SiC₂N₄ (#224) by DFT (LDA) → unit-cell volume 291.9 Å³, number of atoms in the cell 14
BaTiP₂O₈ (#164) by DFT-PBEsol → unit-cell volume 167.7 Å³, number of formula units Z 1
GeSe2 (P3121) by PET-MAD-S 1.6 (machine-learned potential) → unit-cell volume 245.8 Å³, number of formula units Z 3, volume per atom 27.31 Å³
YRu₂GaC (#63) by PET-OMat-S (machine-learned potential) → unit-cell volume 317.7 Å³, number of formula units Z 4
ZrTiC₂ (#166) by DFT-r2SCAN → unit-cell volume (hexagonal axes, 12 atoms) 139.4 Å³, volume per atom 11.62 Å³
MgV₂H₆ (#166) by DFT-PBE → unit-cell volume (hexagonal axes) 180.9 Å³, number of formula units Z 3
KBaSc(BO₃)₂ (#160) by DFT-PBEsol → unit-cell volume (hexagonal axes) 410.5 Å³, number of formula units Z 3, volume per atom 12.44 Å³
alpha-germanium(II) telluride (#160) by PW91 → unit-cell volume (hexagonal axes) 168.6 Å³, number of formula units Z 3, volume per atom 28.11 Å³
LiCu₄Cd₁₀Ga₅S₂₀ (#3) by DFT-r2SCAN → unit-cell volume (Z = 1) 878.8 Å³, volume per atom 21.97 Å³
HfTiZr₆Pd₄ (#107) by r2SCAN+SOC → unit-cell volume 466.4 Å³, number of atoms in the cell 24
La₁₂ZrIn₃ (#123) by DFT-r2SCAN → unit-cell volume 524.6 Å³, number of atoms in the cell 16, volume per atom 32.79 Å³
CaBi₂SnO₆ (#146) by SCAN+rVV10 → unit-cell volume (hexagonal axes, Z = 3) 438.2 Å³